According to r²SCAN+U, MnSb3(PO4)6 (P1) has a distance to the next valence band of its spin of 1.20 eV and a distance to the valence top of the other spin of 1.21 eV.